Calculated properties

When tetragonal Tl5Se2Br (I4/mcm, No. 140) is calculated with r2SCAN+rVV10 and r2SCAN, the Froehlich coupling parameter of the electron polaron is 0.913, the electron-polaron binding energy E_b is 13 meV, the polaron mass for electrons is 0.27 m_e, the hole Fröhlich coupling constant is 0.947, the hole polaron binding energy is 14 meV and the polaron-renormalised hole mass is 0.28 m_e.